Computed values

## monoclinic PS2 [C2/m], with the lattice vectors of AsS2
MGGAC results
hole eff. mass (directional harmonic avg.): 0.350 m_0

## monoclinic Au3AgLi4Se4 [C2/m]
PBEsol results
hole eff. mass (directional harmonic avg.): 0.627 m_0
Hill-averaged shear modulus GH: 6.09 GPa
isotropic Young's modulus in the Voigt–Reuss–Hill (VRH) scheme: 17.14 GPa
Poisson's ratio (Hill): 0.408
polycrystalline longitudinal elastic wave velocity vl: 2.394 km s⁻¹

## orthorhombic IrAsTe [Pmn2_1]
LAK results
remark: doubtful: the gap is so narrow that the bands may be inverted
hole eff. mass (directional harmonic avg.): 0.267 m_0

## H6InGaN2F6 [Cm], -2% biaxial strain in the (001) plane
r2SCAN results
remark: doubtful
hole eff. mass (directional harmonic avg.): 4.005 m_0